DFT results

NaAgAl2S4 in Pc by r2SCAN+rVV10 -> conventional cell volume 350.2 Å³, number of atoms in the cell 16
Sc6Ti21C26 in R-3m by r²SCAN -> conventional cell volume (hexagonal axes) 1730 Å³, number of formula units Z 3, volume per atom 10.88 Å³
ScMnAl in Imma by r²SCAN -> cell volume (12 atoms) 211.4 Å³
ε-TiH2 in I4/mmm by r²SCAN -> unit-cell volume 42.68 Å³, number of formula units Z 2
LiCdBN2 in I-4m2 by HSE06 -> cell volume (Z = 2) 147.2 Å³
Rb2CuAuCl6 in I4/mmm by HSEsol -> cell volume 530.8 Å³, number of atoms in the cell 20
Cs2CaCl4 in I4/mmm by r²SCAN -> unit cell volume 501.2 Å³, number of atoms in the cell 14
MgCd3S4 in P3m1 by HSE06 -> unit cell volume 198.6 Å³, number of formula units Z 1
hexagonal ZnTe in P63mc by GGA-PBEsol -> unit cell volume (4 atoms) 111.8 Å³, volume per atom 27.95 Å³
Rb2YH5 in I4mm by HSE06 -> cell volume V 538.5 Å³, number of atoms in the cell 16, volume per atom 33.66 Å³
IrRu3 in P63/mmc by SevenNet-l3i5 (machine-learned potential) -> unit cell volume 112.7 Å³, number of atoms in the cell 8
GdCu3Al2 in Cmmm by r²SCAN -> conventional cell volume 190.1 Å³, number of formula units Z 2
Nb4RuAlN2 in P-6m2 by r2SCAN+D3(BJ)-ATM -> cell volume 110.9 Å³, number of formula units Z 1
NaK2AgO2 in I4/mmm by HSE12s -> volume of the conventional unit cell (Z = 2) 255.4 Å³
TlSrF3 in P4/nmm by r²SCAN -> volume of the unit cell 191.2 Å³, number of formula units Z 2
Zr2Cu2Ag in P4/mbm by r²SCAN -> cell volume V (Z = 2) 173.4 Å³
AlGaSeS in Pm by BLYP+D3(BJ) -> conventional cell volume 182.6 Å³, number of formula units Z 2
MgGa9Al2 in P4/mmm by r²SCAN -> conventional cell volume 209.0 Å³, number of atoms in the cell 12, volume per atom 17.42 Å³
Ba2HfO4 in I4/mmm by GGA-PBEsol -> volume of the conventional unit cell (14 atoms) 230.8 Å³, volume per atom 16.49 Å³
MgZnSn2As4 in Fmm2 by SevenNet-0 (machine-learned potential) -> conventional cell volume 879.2 Å³, number of formula units Z 4
Ir3Ga in I4/mmm by r²SCAN -> unit cell volume (Z = 2) 113.2 Å³
BaSn2 in I41/amd by LDA -> unit cell volume 404.4 Å³, number of formula units Z 4
MgCdS2 in R-3m by PBE+D3(BJ) -> conventional cell volume (hexagonal axes) 222.5 Å³, number of formula units Z 3
NpAsS in P4/nmm by PET-OMat-S (machine-learned potential) -> cell volume V 120.8 Å³, number of formula units Z 2
Cs3Cu3As2 in R-3m by HSE06 -> unit cell volume (hexagonal axes, Z = 3) 747.3 Å³
InGaSb2 in P3m1 by PET-OMAD-S (machine-learned potential) -> unit cell volume 126.2 Å³, number of formula units Z 1, volume per atom 31.54 Å³
V3NbAl2N2 in P3m1 by PET-MAD-S 1.6 (machine-learned potential) -> unit cell volume 97.53 Å³, number of atoms in the cell 8
MoRuHg in I4mm by optB88-vdW -> unit cell volume 104.4 Å³, number of formula units Z 2
Pt4Cu3 in I4/mmm by GGA-PBEsol -> unit cell volume (14 atoms) 188.8 Å³
Bi2GeTe4 in R-3m by optB86b-vdW -> unit cell volume (hexagonal axes, 21 atoms) 679.4 Å³
CoNi2CuSn4 in P3m1 by HSE06 -> unit-cell volume (Z = 1) 137.8 Å³
Ge2Bi2S5 in Cm by PET-OMat-S (machine-learned potential) -> unit-cell volume 465.5 Å³, number of atoms in the cell 18